Calculated properties

Te (P3_121, no. 152) was studied in derived from r2SCAN and from AFQMC on cohesion (with the RPA's size correction), where its cohesive energy density from auxiliary-field quantum Monte Carlo equals 0.0652 eV/Å³.